BaHgSe2 [No. 26] by r2SCAN+rVV10 => shear modulus μ 15 GPa, modulus of elasticity 39 GPa